Calculated properties

cobalt digermanide (CoGe2) in P42/mnm
functional: PBEsol+DMFT
electronic heat capacity coefficient: 4.161 mJ/(mol K²)

AlCo3Ag in R3m
functional: PBEsol+DMFT
electronic heat capacity coefficient: 68.05 mJ/(mol K²)

TiCo4Ni in F-43m
functional: PBEsol+DMFT
electronic heat capacity coefficient: 73.20 mJ/(mol K²)

Ta4Co5, (100) film, about 12 Å thick ({110} on the underlying cubic axes)
functional: PBEsol+DMFT
electronic heat capacity coefficient: 29.412 mJ/(mol K²)

Ir2RhAl3 in Cmmm, -1% biaxial strain in the (001) plane
functional: PBEsol+DMFT
electronic heat capacity coefficient: 3.360 mJ/(mol K²)

YRu2GeSi, (100) film, about 8 Å thick
functional: PBEsol+DMFT
electronic heat capacity coefficient: 7.125 mJ/(mol K²)

CuFeCoSnGe in Pmma
functional: PBEsol+DMFT
electronic heat capacity coefficient: 20.405 mJ/(mol K²)

Co3CuAl2 in P4mm, +1.5% biaxial strain in the (001) plane
functional: PBEsol+DMFT
electronic heat capacity coefficient: 44.874 mJ/(mol K²)

Ni8In in I4/mmm, (100) surface, 7.6 Å film
functional: PBEsol+DMFT
electronic heat capacity coefficient: 185.58 mJ/(mol K²)

Cr2TaWN4 in P3m1
functional: PBEsol+DMFT
electronic heat capacity coefficient: 10.288 mJ/(mol K²)

Ti2PtGe2 in P4/mbm
functional: PBEsol+DMFT
electronic heat capacity coefficient: 11.645 mJ/(mol K²)

BaSrHfNbO6 in F-43m
functional: PBEsol+DMFT
electronic heat capacity coefficient: 10.62 mJ/(mol K²)

Mn2FeCoC4 in I-4
functional: PBEsol+DMFT
electronic heat capacity coefficient: 36.176 mJ/(mol K²)

Rh2CoGe in I4/mmm
functional: PBEsol+DMFT
electronic heat capacity coefficient: 35.564 mJ/(mol K²)

LaYPt4Ni6 in Immm
functional: PBEsol+DMFT
electronic heat capacity coefficient: 73.30 mJ/(mol K²)

V4MgC2Sb in P-6m2
functional: PBEsol+DMFT
electronic heat capacity coefficient: 21.928 mJ/(mol K²)